Formula & Symmetry & Functional & Result \\
\hline
RuScSi & P-62m & DFT-r2SCAN & mean atoms-in-molecules (AIM) basin volume for Sc 9.9 Å³; mean atoms-in-molecules (AIM) basin volume for Ru 19.7 Å³; mean atoms-in-molecules (AIM) basin volume for Si 16.5 Å³ \\
InZr & I4$_1$/amd & DFT-r2SCAN & mean atoms-in-molecules (AIM) basin volume for Zr 18.4 Å³; mean atoms-in-molecules (AIM) basin volume for In 26.5 Å³ \\
Fe$_2$CaSi$_2$B & P4/mmm & DFT-r2SCAN & mean atoms-in-molecules (AIM) basin volume for Ca 12.3 Å³; mean atoms-in-molecules (AIM) basin volume for Fe 11.9 Å³; mean atoms-in-molecules (AIM) basin volume for Si 18.2 Å³; mean atoms-in-molecules (AIM) basin volume for B 10.1 Å³ \\
MgCd(NO$_2$)$_4$·2H$_2$O & C2/c & DFT-r2SCAN & mean atoms-in-molecules (AIM) basin volume for Mg 4.8 Å³; mean atoms-in-molecules (AIM) basin volume for Cd 16.2 Å³; mean atoms-in-molecules (AIM) basin volume for N 12.5 Å³; mean atoms-in-molecules (AIM) basin volume for H 1.8 Å³; mean atoms-in-molecules (AIM) basin volume for O 15.5 Å³ \\
Al$_4$Ga$_3$AuSr$_2$ & P-4m2 & DFT-r2SCAN & mean atoms-in-molecules (AIM) basin volume for Sr 19.1 Å³; mean atoms-in-molecules (AIM) basin volume for Au 31.6 Å³; mean atoms-in-molecules (AIM) basin volume for Ga 28.9 Å³; mean atoms-in-molecules (AIM) basin volume for Al 13.5 Å³ \\
TaZr$_5$Sb$_2$ & I4/mcm & DFT-r2SCAN & mean atoms-in-molecules (AIM) basin volume for Zr 17.9 Å³; mean atoms-in-molecules (AIM) basin volume for Ta 26.5 Å³; mean atoms-in-molecules (AIM) basin volume for Sb 31.3 Å³ \\
Cu$_2$RhSr & R-3m & DFT-r2SCAN & mean atoms-in-molecules (AIM) basin volume for Sr 20.3 Å³; mean atoms-in-molecules (AIM) basin volume for Rh 25.5 Å³; mean atoms-in-molecules (AIM) basin volume for Cu 17.1 Å³ \\
SnMgK$_2$Cl$_6$ & P2$_1$/c & r²SCAN+rVV10 & mean atoms-in-molecules (AIM) basin volume for K 21.0 Å³; mean atoms-in-molecules (AIM) basin volume for Mg 5.6 Å³; mean atoms-in-molecules (AIM) basin volume for Sn 21.7 Å³; mean atoms-in-molecules (AIM) basin volume for Cl 32.9 Å³ \\
C$_{13}$H$_{11}$N$_3$O$_2$S & P-1 & r²SCAN+rVV10 & mean atoms-in-molecules (AIM) basin volume for C 10.6 Å³; mean atoms-in-molecules (AIM) basin volume for H 6.6 Å³; mean atoms-in-molecules (AIM) basin volume for O 17.7 Å³; mean atoms-in-molecules (AIM) basin volume for N 12.8 Å³; mean atoms-in-molecules (AIM) basin volume for S 5.9 Å³ \\
Ga$_4$ZnSr$_5$ & P4/mmm & DFT-r2SCAN & mean atoms-in-molecules (AIM) basin volume for Sr 21.2 Å³; mean atoms-in-molecules (AIM) basin volume for Zn 36.2 Å³; mean atoms-in-molecules (AIM) basin volume for Ga 37.5 Å³ \\
C22H22Cl2S2 & P-1 & r²SCAN+rVV10 & mean atoms-in-molecules (AIM) basin volume for C 9.4 Å³; mean atoms-in-molecules (AIM) basin volume for H 6.6 Å³; mean atoms-in-molecules (AIM) basin volume for S 23.5 Å³; mean atoms-in-molecules (AIM) basin volume for Cl 29.6 Å³ \\
MnYO$_3$ & P2$_1$/c & r²SCAN+U & mean atoms-in-molecules (AIM) basin volume for Y 12.9 Å³; mean atoms-in-molecules (AIM) basin volume for Mn 9.0 Å³; mean atoms-in-molecules (AIM) basin volume for O 13.8 Å³ \\